Simulation summary

Task: estimate the r2SCAN meta-GGA result for Sr3Al5 (P63/mmc).
Answer: reflectivity at 450 nm 53 %, reflectivity at 550 nm 53 %, reflectivity at 633 nm 55 % and reflectivity at 650 nm 54 %

Q: What does r2SCAN meta-GGA give for Al2GaNi3 (P4/mmm)?
A: The reflectivity at 450 nm is 46 %, the reflectivity at 550 nm is 37 %, the reflectivity at 633 nm is 32 % and the reflectivity at 650 nm is 33 %.

Q: What does r2SCAN meta-GGA give for Al3SrGe3 (R-3)?
A: The reflectivity at 450 nm is 41 %, the reflectivity at 550 nm is 36 %, the reflectivity at 633 nm is 29 % and the reflectivity at 650 nm is 28 %.

Q: What does r2SCAN meta-GGA give for Ga2Sc6CO (P4/mmm)?
A: The reflectivity at 450 nm is 51 %, the reflectivity at 550 nm is 51 %, the reflectivity at 633 nm is 51 % and the reflectivity at 650 nm is 51 %.

Q: What does r2SCAN meta-GGA give for PdSb2 (Pnnm)?
A: The reflectivity at 450 nm is 61 %, the reflectivity at 550 nm is 64 %, the reflectivity at 633 nm is 60 % and the reflectivity at 650 nm is 59 %.

Task: estimate the r2SCAN meta-GGA result for ScCo2IrB (P4/mmm).
Answer: reflectivity at 450 nm 50 %, reflectivity at 550 nm 49 %, reflectivity at 633 nm 51 % and reflectivity at 650 nm 51 %

Q: What does r2SCAN meta-GGA give for MoTi2 (C2/m)?
A: The reflectivity at 450 nm is 53 %, the reflectivity at 550 nm is 52 %, the reflectivity at 633 nm is 56 % and the reflectivity at 650 nm is 57 %.

Q: What does r2SCAN meta-GGA give for Fe6Ge2C (P4/mmm)?
A: The reflectivity at 450 nm is 49 %, the reflectivity at 550 nm is 49 %, the reflectivity at 633 nm is 55 % and the reflectivity at 650 nm is 56 %.

Task: estimate the r2SCAN+rVV10 result for BaTe5 (Cmmm).
Answer: reflectivity at 450 nm 62 %, reflectivity at 550 nm 65 %, reflectivity at 633 nm 67 % and reflectivity at 650 nm 67 %

Task: estimate the r2SCAN meta-GGA result for SnAuPr (P6_3/mmc).
Answer: reflectivity at 450 nm 37 %, reflectivity at 550 nm 47 %, reflectivity at 633 nm 51 % and reflectivity at 650 nm 53 %

Q: What does r2SCAN meta-GGA give for Sn2In2Rh3 (R-3m)?
A: The reflectivity at 450 nm is 45 %, the reflectivity at 550 nm is 46 %, the reflectivity at 633 nm is 55 % and the reflectivity at 650 nm is 56 %.

Q: What does r2SCAN meta-GGA give for AuPt3 (R-3m)?
A: The reflectivity at 450 nm is 67 %, the reflectivity at 550 nm is 71 %, the reflectivity at 633 nm is 74 % and the reflectivity at 650 nm is 74 %.